Simulation summary

Within PBEsol, Ag1 Cu2 Ni1 [P4mm, no. 99] is found to have a unit cell volume of 49.66 Å³ and a number of formula units Z of 1.

Within SevenNet-0 (machine-learned potential), Hf4CuZnGa2 [R-3m] is found to have a unit cell volume (hexagonal axes, 24 atoms) of 427.6 Å³ and a volume per atom of 17.82 Å³.

Ba1 Br1 K1 Se1 [P4/mmm, no. 123] was studied in r²SCAN+rVV10, where its unit cell volume equals 141.9 Å³ and its number of atoms in the cell equals 4.

Within r²SCAN+rVV10, Ag1 Pb2 Se4 Y1 [Cmmm, no. 65] is found to have a unit cell volume (16 atoms) of 425.1 Å³.

Ag2 B1 C1 [P-6m2, no. 187] was studied in r2SCAN, where its unit cell volume equals 53.42 Å³ and its number of formula units Z equals 1.

Within BEEF-vdW, O2 Ti1 [Fd-3m, no. 227] is found to have a unit cell volume of 597.6 Å³ and a number of formula units Z of 8.

Within vdW-DF-C09, Hf1 N2 V1 [Pmmn, no. 59] is found to have a unit cell volume (Z = 2) of 79.81 Å³.

Within Stillinger-Weber (force field), Hg1 Te4 Zn3 [R3m, no. 160] is found to have a unit cell volume (hexagonal axes) of 711.0 Å³ and a number of formula units Z of 3.